Ru2O3 (space group C2/c) by DFT-r2SCAN → magnetic moment per formula unit 0.00 μB
V5MoFe4 (space group P4/mmm) by DFT-PBEsol → magnetic moment per formula unit 2.43 μB
Al7As8Ga8InP8 (space group P1) by r²SCANh → magnetic moment per formula unit 0.00 μB
GeK4Si2Te6 (space group C2) by DFT-r2SCAN → magnetic moment per formula unit 0.00 μB
BaBi2Hg2 (space group P-3m1) by r²SCAN+rVV10 → magnetic moment per formula unit 0.00 μB
cubic zinc selenide by DFT-HSE06 → magnetic moment per formula unit 0.00 μB
Co11Sc4Ta2W2 (space group R-3m) by DFT-r2SCAN → magnetic moment per formula unit 0.00 μB
La2Si2O7 (lanthanum disilicate) (space group C2/c) by DFT-HSE06 → magnetic moment per formula unit 0.00 μB
CrNbO4 (chromium niobate) (space group I4_1md) by HSE03 (remark: other calculations of this phase find no net moment) → magnetic moment per formula unit 3.0 μB
CsO2Sc (space group I-42d) by r²SCAN+rVV10 → magnetic moment per formula unit 0.00 μB
HfK2O3 (space group P6_3/mcm) by r²SCAN+rVV10 → magnetic moment per formula unit 0.00 μB
S2Se2VW (space group P3m1) by PBE+D3(BJ) (remark: another spin order may be lower) → magnetic moment per formula unit 0.78 μB
LiSr(CN2)(OCN) (space group Cmcm) by DFT-r2SCAN → magnetic moment per formula unit 0.00 μB
In2GaAlO6 (space group P-6m2) by DFT-r2SCAN → magnetic moment per formula unit 0.00 μB
BaBi2Ca2 (space group P-3m1) by r²SCANh → magnetic moment per formula unit 0.00 μB
NiTi (space group P31m) by DFT-PBEsol → magnetic moment per formula unit 0.00 μB
Au3Co2CuIn6 (space group P2/m) by DFT (LDA) (remark: doubtful) → magnetic moment per formula unit 0.00 μB
Fe3NiO6 (space group P2_1) by r²SCAN+U → magnetic moment per formula unit 0.00 μB
N5Sr3Y3 (space group Cm) by DFT-PBEsol → magnetic moment per formula unit 0.00 μB
AsFe4P3 (space group Pm) by DFT-r2SCAN → magnetic moment per formula unit 0.00 μB
BaTi2O5 (space group Pnma) by DFT-r2SCAN → magnetic moment per formula unit 0.00 μB
AuLuSn (space group F-43m) by DFT-r2SCAN → magnetic moment per formula unit 0.00 μB
HMnOF (space group Cmc21) by DFT-PBEsol → magnetic moment per formula unit 0.00 μB
Hf3O8Pd (space group P1) by DFT-r2SCAN → magnetic moment per formula unit 0.00 μB